compound & symmetry & system & theory & remark & ΔH$_f$ (E$_F$ = E$_{VBM}$ + E$_g$/2) [eV] \\
\hline
CuScSb$_2$S$_5$ & No. 36 & substitutional fluorine on the sulfur site, Wyckoff 4a (0, 0.15, 0.43), at the chemical potential limit that most favors the defect & r²SCAN+rVV10 with HSE06 band edges & - & 1.26 \\
mullite-type Bi$_2$Al$_4$O$_9$ & - & bismuth-on-aluminum antisite, crystallographic site 4e at (0, 0, 0.26), synthesis conditions most favoring the defect & r²SCAN with HSE06 band edges & further charges may be stable & 2.99 \\
KSnO(PO$_4$) & No. 33 & substitutional carbon on the oxygen site, Wyckoff 4a (0.11, 0.82, 0.53), at the chemical potential limit that most favors the defect & r²SCAN with HSE06 band edges & - & 4.83 \\
huntite-type holmium aluminium borate & - & boron-on-aluminum antisite, in the growth limit that most favours this defect & r²SCAN with HSE06 band edges & further charges may be stable & 2.85 \\
SrHg$_2$O$_2$Cl$_2$ & No. 14 & oxygen vacancy, defect on 4e at 0.15, 0.68, 0.73, at the chemical potentials of the phases the host would decompose to & r²SCAN with HSE06 band edges & further charges may be stable & 0.70 \\
calcium hydroxide chloride & No. 186 & hydrogen interstitial, in the growth limit that most favours this defect & r²SCAN with HSE06 band edges & - & 1.95 \\
La$_4$Al$_2$O$_9$ & No. 14 & aluminum-on-lanthanum antisite, crystallographic site 4e at (0.47, 0.58, 0.19), synthesis conditions most favoring the defect & r²SCAN with HSE06 band edges & further charges may be stable & 3.06 \\
CuGa$_3$As$_2$Te$_2$ & No. 115 & gallium vacancy, Wyckoff 1d, x = 0, y = 0, z = 0.5, most favourable chemical potentials for this defect & r²SCAN+rVV10 with HSE06 band edges & further charges may be stable & 1.46 \\
ordered Mg$_{0.5}$Zn$_{0.5}$Se & No. 33 & magnesium-on-zinc antisite, in the growth limit that most favours this defect & r²SCAN+rVV10 with HSE06 band edges & - & 0.01 \\
MgCd2Se2S & Cmc21 & In on Cd's site, in the growth that favours it most & r²SCAN+rVV10 with HSE06 band edges & further charges may be stable & -0.31 \\
cubic diamond (carbon) & - & interstitial cobalt atom, in the growth limit that most favours this defect & r²SCAN with HSE06 band edges & - & 15.62 \\
Ba$_2$MgGa$_2$P$_4$ & No. 12 & gallium vacancy, in the growth limit that most favours this defect & r²SCAN with HSE06 band edges & further charges may be stable & 0.94 \\
Ca2B6O11 & P21/c & F on O's site, site 4e at 0.07 0.2 0.15, in the growth that favours it most & r²SCAN with HSE06 band edges & - & 0.94 \\
changchengite (BiIrS) & - & substitutional nitrogen on the sulfur site, in the growth limit that most favours this defect & r²SCAN with HSE06 band edges & - & 3.65 \\
Ca$_2$Pt$_3$O$_8$ & No. 166 & substitutional lanthanum on the calcium site, reservoirs: phases into which the host would decompose & r²SCAN with HSE06 band edges & further charges may be stable & 0.80 \\
BaPdSc$_2$Se$_4$ & No. 63 & selenium vacancy, 4c site (0, 0.45, 0.25), most favorable growth conditions for this defect & r²SCAN with HSE06 band edges & - & 0.78 \\
SrAl$_2$Sb$_2$O$_7$ & No. 155 & oxygen vacancy, 18f site at (-0.0, 0.61, 0.07), most favorable growth conditions for the defect & r²SCAN with HSE06 band edges & further charges may be stable & 2.54 \\
CaAl$_2$O(BO$_3$)$_2$ & No. 167 & substitutional fluorine on the oxygen site, Wyckoff 6a (0, 0, 0.25), at the chemical potential limit that most favors the defect & r²SCAN with HSE06 band edges & - & 0.16 \\
high-pressure clinoenstatite (MgSiO3) & C2/c & Cl on O's site, site 8f at 0.12 0.27 0.13, in the growth that favours it most & r²SCAN with HSE06 band edges & further charges may be stable & 2.09 \\
ordered MgGe$_{0.5}$Si$_{0.5}$N$_2$ & No. 31 & silicon vacancy, in the growth limit that most favours this defect & r²SCAN with HSE06 band edges & further charges may be stable & 7.11 \\
ScInS3 & Cmc21 & Mg on Sc's site, in the growth that favours it most & r²SCAN+rVV10 with HSE06 band edges & - & 0.08 \\
strontium selenite & No. 14 & substitutional lithium on the strontium site, in the growth limit that most favours this defect & r²SCAN+rVV10 with HSE06 band edges & further charges may be stable & 0.22 \\
Sc2Se3 & C2/m & N on Se's site, site 4i at 0.26 0 0.75, in the growth that favours it most & r²SCAN with HSE06 band edges & - & 1.40 \\
ordered ZnSe$_{0.2}$S$_{0.8}$ & No. 119 & sulfur-on-selenium antisite, in the growth limit that most favours this defect & r²SCAN with HSE06 band edges & - & -0.07 \\
AgZnInSe$_3$ & No. 8 & substitutional samarium on the silver site, in the growth limit that most favours this defect & r²SCAN+rVV10 with HSE06 band edges & further charges may be stable & 2.13 \\
ordered PbZr$_{0.5}$Ti$_{0.5}$O$_3$ & No. 160 & substitutional nitrogen on the oxygen site, Wyckoff position 9b at (0.18, 0.82, 0.8), most favourable chemical potential limit for the defect & r²SCAN with HSE06 band edges & - & 2.68 \\
orthorhombic yttrium(III) fluoride & - & substitutional thulium on the yttrium site, in the growth limit that most favours this defect & r²SCAN with HSE06 band edges & - & 0.15 \\
Ag2GaAlTe4 & I-4 & Al vacancy, in the growth that favours it most & r²SCAN+rVV10 with HSE06 band edges & further charges may be stable & 0.97 \\
stannite Cu$_2$CdSiTe$_4$ & - & substitutional aluminum on the silicon site, in the growth limit that most favours this defect & r²SCAN+rVV10 with HSE06 band edges & - & 0.01 \\
HgCd$_2$S$_3$ & No. 36 & cadmium vacancy, in the growth limit that most favours this defect & r²SCAN+rVV10 with HSE06 band edges & - & 2.05 \\
Ag2InGaO4 & P-3m1 & F on O's site, site 2d at 1/3 2/3 0.42, in equilibrium with the phases into which the crystal would decompose & r²SCAN with HSE06 band edges & - & 0.63 \\
BiIn$_2$Se$_4$ & No. 126 & substitutional sulfur on the selenium site, in the growth limit that most favours this defect & r²SCAN+rVV10 with HSE06 band edges & further charges may be stable & 0.13 \\